{"formula": "C36H38", "sg": "P-1", "xc": "r²SCAN+rVV10", "⟨V_Bader⟩(C) [Å3]": 9.4, "⟨V_Bader⟩(H) [Å3]": 6.8}
{"formula": "BeCdZnTe3", "sg": "P3m1", "case": "(11-20) surface, 8.5 Å film", "xc": "WC", "E_vac − E_VBM [eV]": 5.34}
{"formula": "Ga5Ge7H41K12", "sg": "Pm", "xc": "r²SCAN", "D_calc [g cm⁻³]": 2.21, "energy above the convex hull of competing phases [meV per atom]": 2}
{"formula": "interface between Sr(111) and Zr-ended ZrB2(0001)", "xc": "r²SCAN+rVV10", "work of separation [J/m2]": 1.90, "work of adhesion (capped at twice the metal surface energy) [J/m2]": 0.86, "Young contact angle θY [degrees]": 0, "interfacial distance [Å]": 3.21}
{"formula": "AsCuK2", "sg": "Cmcm", "xc": "r²SCAN", "highest Γ-point phonon frequency of the simulation cell [cm-1]": 278.7}
{"formula": "Ca5Pd", "sg": "Pmma", "xc": "r²SCAN", "Bader partial charge averaged over Pd sites [e]": -3.03}
{"formula": "Au3Cs2Sb4", "sg": "Fmmm", "xc": "r²SCAN+rVV10", "Au 5d PDOS at EF (states/eV/Au atom)": 0.039, "Sb 5s PDOS at EF (states/eV/Sb atom)": 0.016, "Sb 5p PDOS at EF (states/eV/Sb atom)": 0.48}
{"formula": "Cl3La5O10Se2", "sg": "C2/m", "xc": "r²SCAN", "n(La 5d) per atom summed over filled states": 1.1, "VBM-referenced center of mass of the occupied La 5d partial DOS [eV]": -2.03, "n(La 4f) per atom summed over filled states": 0.2, "VBM-referenced center of mass of the occupied La 4f partial DOS [eV]": -1.12, "n(Se 4p) per atom summed over filled states": 2.1, "VBM-referenced center of mass of the occupied Se 4p partial DOS [eV]": -5.09}